Ag₂TaNbO₆ in R3 by PET-MAD-S 1.6 (machine-learned potential) => cell volume V (hexagonal axes) 362.9 Å³, number of formula units Z 3
CdZn3S4 in P3m1 by r²SCAN => volume of the unit cell 167.4 Å³, number of formula units Z 1